r2SCAN+U gives Mg30FeGeO32 [P4/mmm, No. 123] a unit-cell volume (Z = 1) of 606.7 Å³.
HSE06 predicts that CuBiTe3 [Cmc2_1, No. 36] has a cell volume V (20 atoms) of 649.0 Å³.
r2SCAN predicts that CoNi2Au6Ga6 [R3, No. 146] has a unit-cell volume (hexagonal axes, 45 atoms) of 746.1 Å³ and a volume per atom of 16.58 Å³.
HSE06 gives ZnGa2GeN4 [I-4, No. 82] a cell volume V (Z = 2) of 181.4 Å³ and a volume per atom of 11.34 Å³.
PET-OMAD-S (machine-learned potential) predicts that W3Mo2 [C2/m, No. 12] has a volume of the conventional unit cell (10 atoms) of 155.6 Å³.
MACE-MPA-0 (machine-learned potential) gives O'3-NaNiO2 [C2/m] a unit cell volume of 82.24 Å³ and a number of formula units Z of 2.
HSE06+D3 gives HfSe2I2 [C2/m, No. 12] a unit cell volume (20 atoms) of 658.5 Å³.
PBE predicts that CaCr2Ge2 [Fddd, No. 70] has a conventional cell volume of 790.8 Å³ and a number of atoms in the cell of 40.
PBE+U gives TiZrO4 [Cmmm] a conventional cell volume (12 atoms) of 144.1 Å³.
SevenNet-0 (machine-learned potential) gives TaVIr6Al4 [I4/mmm, No. 139] a cell volume of 339.8 Å³ and a number of formula units Z of 2.
r2SCAN gives NaRa2OsO6 [P-3m1, No. 164] a unit cell volume of 451.2 Å³ and a number of formula units Z of 3.
PBE gives GeAs [P4/mmm, No. 123] a unit cell volume of 40.23 Å³ and a number of formula units Z of 1.
LDA predicts that MgBeSe2 [P-4m2] has a cell volume of 82.66 Å³ and a number of atoms in the cell of 4.
SCAN+rVV10 predicts that VMo2 [I4/mmm] has a cell volume of 87.91 Å³ and a number of formula units Z of 2.
PBEsol predicts that Sc4CuAg3O8 [R-3m, No. 166] has a conventional cell volume (hexagonal axes) of 638.0 Å³ and a number of atoms in the cell of 48.
PBE gives Ge2ZrSiN4 [I-4, No. 82] a volume of the conventional unit cell of 234.3 Å³, a number of atoms in the cell of 16 and a volume per atom of 14.64 Å³.
r2SCAN0 predicts that PbPd7BrF15 [R3, No. 146] has a unit cell volume (hexagonal axes) of 992.2 Å³ and a number of formula units Z of 3.
PET-OMat-S (machine-learned potential) gives TaPt2Ag [I4/mmm] a cell volume V of 129.8 Å³, a number of formula units Z of 2 and a volume per atom of 16.22 Å³.
r2SCAN predicts that A15 Nb3Ir has a unit cell volume (Z = 2) of 136.4 Å³.
r2SCAN predicts that Cu4O [Pmmm, No. 47] has a unit-cell volume (80 atoms) of 894.4 Å³.
MACE-MPA-0+D3(BJ) (machine-learned potential) predicts that InGaS2 [P3m1, No. 156] has a unit cell volume of 193.7 Å³ and a number of formula units Z of 2.
PBE predicts that CrVCN [R3m, No. 160] has a unit cell volume (hexagonal axes) of 106.3 Å³ and a number of formula units Z of 3.
MACE-MPA-0 (machine-learned potential) gives Sr2AgO6I [Fm-3m, No. 225] a cell volume (Z = 4) of 590.2 Å³ and a volume per atom of 14.75 Å³.
EAM (force field) predicts that Ta2MoCo8Ni [P3m1] has a conventional cell volume (Z = 1) of 151.7 Å³.
PBEsol gives ZrTi3Re8 [P3m1, No. 156] a volume of the conventional unit cell of 194.4 Å³ and a number of atoms in the cell of 12.
LAK predicts that NbNi [P4/mmm, No. 123] has a conventional cell volume of 29.43 Å³, a number of formula units Z of 1 and a volume per atom of 14.72 Å³.
r2SCAN gives Hg2SiF6 [P3m1, No. 156] a unit cell volume of 159.8 Å³ and a number of atoms in the cell of 9.
PET-MAD-S 1.6 (machine-learned potential) predicts that Hf4SbAs [Cmcm, No. 63] has a unit cell volume (24 atoms) of 489.8 Å³.
optB86b-vdW predicts that CdSiO3 [P2_1/c, No. 14] has a unit cell volume of 771.6 Å³, a number of formula units Z of 12 and a volume per atom of 12.86 Å³.
r2SCAN predicts that NiZnGe6N6 [Fm-3m, No. 225] has a unit-cell volume of 1737 Å³ and a number of formula units Z of 4.
MACE-MPA-0 (machine-learned potential) gives TaMoN2 [P-6m2] a volume of the unit cell (Z = 1) of 42.05 Å³ and a volume per atom of 10.51 Å³.
MACE-MPA-0 (machine-learned potential) predicts that Sc2SeP [P6_3/mmc, No. 194] has a unit cell volume (8 atoms) of 158.0 Å³.